Li4Eu3Bi4 [Immm]
functional: r²SCAN+rVV10
volume of the conventional unit cell: 569.6 Å³
number of formula units Z: 2

GaAlAsSb [No. 25]
functional: LDA
unit-cell volume: 100.4 Å³
number of formula units Z: 1

TaWCu2 [Pm]
functional: r2SCAN
unit cell volume (4 atoms): 56.86 Å³

MnNi3 [No. 187]
functional: MEAM (force field)
unit-cell volume: 45.37 Å³
number of formula units Z: 1
volume per atom: 11.34 Å³

rock-salt ScN
functional: LDA
unit-cell volume (8 atoms): 87.12 Å³

AgTi4Se8 [No. 166]
functional: r2SCAN
unit cell volume (hexagonal axes): 916.9 Å³
number of formula units Z: 3

YRhIr2B [P4/mmm]
functional: r2SCAN
unit cell volume: 73.70 Å³
number of atoms in the cell: 5

rhombohedral perovskite KNbO3
functional: WC
unit cell volume (hexagonal axes, 15 atoms): 192.4 Å³
volume per atom: 12.82 Å³